Computed values

| crystal | space group | system | method | median mean free path of heat-carrying phonons [nm] | median vg of heat-carrying phonons [km/s] | median lifetime of heat-carrying phonons [ps] |
|---|---|---|---|---|---|---|
| tetragonal K₄CoO₄ | P4₂/nmc | at 300 K | r2SCAN+U | 13 | 2.3 | 4.2 |
| cubic Fe₃Si | Fm3̄m | at 600 K | r2SCAN | 3.1 | 3.3 | 1.0 |
| trigonal Ti₆O | P3̄1c | at 600 K | r2SCAN | 11 | 3.4 | 3.4 |
| rhombohedral MgV(CO₃)₂ | R3̄ | at 300 K | r2SCAN+U | 28 | 3.8 | 7.1 |
| Cu2ZnHfS4 | I-42m | at 300 K | r2SCAN | 52 | 1.9 | 27 |
| layered perovskite Ca₃Ti₂O₇ | - | at 300 K | r2SCAN | 17 | 3.7 | 4.3 |
| ZnSnSbAs | I212121 | at 600 K | r2SCAN+rVV10 | 83 | 2.1 | 37 |
| NaDyS2 | R-3m | at 600 K | r2SCAN | 9.0 | 2.3 | 3.9 |
| monoclinic LiBa₂AlS₄ | P2₁/m | at 300 K | r2SCAN+rVV10 | 20 | 2.3 | 7.9 |
| orthorhombic Cs₂S₃ | Cmc2₁ | at 300 K | r2SCAN+rVV10 | 12 | 1.4 | 8.2 |
| hexagonal La₃AlVS₇ | P6₃ | at 300 K | r2SCAN | 52 | 2.4 | 15 |
| monoclinic Mg₂C₃ | C2/m | at 300 K | r2SCAN | 21 | 5.0 | 3.6 |
| Tm₂MgSe₄ spinel | - | at 300 K | r2SCAN+rVV10 | 140 | 1.8 | 45 |
| α-Ga4GeO8 | C2/m | at 300 K | r2SCAN | 56 | 3.6 | 14 |
| PtSi3P2 | P1 | at 600 K | r2SCAN | 170 | 3.6 | 43 |
| monoclinic AgCuSb₂Se₄ | C2 | at 300 K | r2SCAN+rVV10 | 11 | 1.4 | 6.5 |
| monoclinic CsGaS₃ | P2₁/c | at 300 K | r2SCAN+rVV10 | 5.3 | 1.5 | 4.5 |
| pyrochlore Mn₂In₂O₇ | - | at 300 K | r2SCAN+U | 20 | 3.5 | 4.8 |
| orthorhombic Cu₃TaTe₂S₂ | Cmm2 | at 600 K | r2SCAN | 32 | 1.8 | 17 |
| trigonal Ho₂O₂(CN₂) | P3̄m1 | at 300 K | r2SCAN | 31 | 2.7 | 11 |
| monoclinic LaAs₂ | P2₁/c | at 300 K | r2SCAN+rVV10 | 38 | 2.2 | 15 |
| monoclinic BaP₂ | P2₁/c | at 300 K | r2SCAN+rVV10 | 7.1 | 1.7 | 4.4 |
| monoclinic InGa₃O₆ | Cm | at 600 K | r2SCAN | 4.2 | 2.7 | 1.8 |
| orthorhombic Ba₂ZnSe₃ | Pnma | at 300 K | r2SCAN+rVV10 | 22 | 1.7 | 12 |
| monoclinic InGa₂MoO₆ | C2/c | at 300 K | r2SCAN+U | 170 | 3.1 | 43 |
| monoclinic GeS | P2₁/m | at 600 K | r2SCAN+rVV10 | 8.9 | 2.1 | 4.3 |
| Gd2MoO6 | C2/c | at 300 K | r2SCAN | 26 | 2.5 | 8.5 |
| monoclinic Ca₃Mn₂Si₄O₁₄ | C2/c | at 300 K | r2SCAN+U | 9.1 | 2.8 | 2.6 |
| CaFe2O4-type BaDy₂O₄ | - | at 300 K | r2SCAN | 38 | 2.5 | 14 |
| MgIn2S4 | Fd-3m | at 600 K | r2SCAN | 66 | 2.9 | 25 |
| orthorhombic Gd₂GeB₂O₈ | Pbcn | at 600 K | r2SCAN | 23 | 2.7 | 8.0 |
| triclinic Ca₂Mo₃O₈ | P1̄ | at 600 K | r2SCAN+U | 16 | 3.1 | 4.6 |